Task: estimate the r2SCAN+rVV10 result for amorphous Al$_{0.38}$Sn$_{0.35}$In$_{0.27}$O$_{1.68}$ (remark: a learned potential made the glass).
Answer: amorphous limit of thermal conductivity (Cahill–Pohl) at 300 K 1.1 W/m·K, high-temperature limit of the Cahill-Pohl minimum thermal conductivity 1.2 W/m·K, longitudinal speed of sound 5.68 km/s and transverse sound velocity v$_t$ 2.94 km/s

Q: What does r2SCAN give for CaVO2 in R-3m?
A: The heat of formation is -2.72 eV atom⁻¹.

Q: What does HSE06 give for BiAuCa$_2$ in Fm-3m, cubic ((001)-plane biaxial strain: -2.25%, cell clamped out of plane)?
A: The lowest q = 0 optical phonon frequency ν$_{opt}$ (minus sign if imaginary) is 40.84 cm-1.

Task: estimate the r2SCAN+rVV10 result for TiAl(101) covered by In(101).
Answer: interfacial work of separation 2.09 J/m^2, shortest nearest-neighbour distance across the interface 2.73 angstrom and work function of In minus that of TiAl -0.423 eV

Q: What does HSE06 + spin-orbit coupling give for conduction electrons in NaCa$_4$B$_3$O$_9$ in Ama2, orthorhombic?
A: The peak thermoelectric power factor per relaxation time at 300 K is 3.1 ×10¹⁰ W/(m K² s), the peak thermoelectric power factor per relaxation time at 600 K is 8.7 ×10¹⁰ W/(m K² s) and the peak thermoelectric power factor per relaxation time at 900 K is 15 ×10¹⁰ W/(m K² s).

Task: estimate the r2SCAN result for FeSrIO$_6$ in P312, trigonal.
Answer: Curie-Weiss temperature θ$_{CW}$ -47 K

Q: What does r2SCAN+rVV10 with HSE06 band edges give for NiBr$_2$(0001) on top of V$_2$MoO$_8$(010)?
A: The valence band lineup (NiBr$_2$ measured from V$_2$MoO$_8$) is 0.714 eV and the conduction band lineup (NiBr$_2$ measured from V$_2$MoO$_8$) is 2.05 eV.

Q: What does r2SCAN+U+rVV10 give for TcCu$_2$KBr$_8$ in P-1, triclinic?
A: The ΔE$_{hull}$ is 45 meV atom⁻¹ and the calculated density is 4.40 g cm⁻³.

Task: estimate the r2SCAN with HSE06 band edges result for a Cl$_{O}$ center in PdCaP$_2$O$_7$ in Imma, orthorhombic (16j site at (0.22, 0.14, 0.44), most favorable growth conditions for the defect).
Answer: defect formation energy with E$_F$ halfway between the VBM and CBM 3.09 eV

Q: What does HSE06+D3 give for PbS in Pnma?
A: The theoretical band-gap energy is 1.70 eV.
Experiment gives PbS (Fm-3m) a band gap of 0.41 eV (bulk).

Task: estimate the Stillinger-Weber (force field) result for CdZn4S3Te2 in R3m (+1.5% biaxial strain in the (11-20) plane).
Answer: strain energy per atom 4.765 meV atom⁻¹ and average of the two in-plane principal stresses (tension taken as positive) 2.056 GPa

Q: What does PBEsol give for In2Ga2Al3N7 in R3m?
A: The C$_{13}$ is 89.20 GPa, the C$_{33}$ is 374.9 GPa, the C$_{44}$ is 70.02 GPa, the Poisson's ratio ν$_H$ in the Hill approximation is 0.288, the Vickers hardness H$_V$ from an empirical formula is 12.89 GPa and the aggregate compressional wave velocity V$_P$ is 7.304 km/s.